formula	system	method	computed forbidden gap width at the crystal surface [eV]
gunningite (ZnSO4·H2O)	(011) slab, O termination above 2 O	r2SCAN	4.82